Computed values

## amorphous Si23As17Te60
r2SCAN with HSE06's shift results
remark: a learned potential made the glass; this method failed a lab check: Tauc gap, between like materials
calculated Tauc gap: 0.998 eV

## glassy Ge19Se7Si8Te66
r2SCAN with HSE06's shift results
remark: a learned potential made the glass; this method failed a lab check: Tauc gap, between like materials
calculated Tauc gap: 0.672 eV